Calculations on PbGeTeSe (space group Cm) with r²SCAN+rVV10 yield a unit cell volume (Z = 2) of 225.4 Å³ and a volume per atom of 28.17 Å³.
Calculations on Mg₂CdN₂ (space group No. 166) with r²SCAN+rVV10 yield a unit cell volume (hexagonal axes, Z = 3) of 219.1 Å³.
With DFT (r2SCAN), we obtain for 2H-SiC a volume of the unit cell of 41.36 Å³, a number of atoms in the cell of 4 and a volume per atom of 10.34 Å³.
With DFT (r2SCAN), we obtain for WRu₄Al₃ (space group No. 47) a cell volume V (8 atoms) of 110.0 Å³.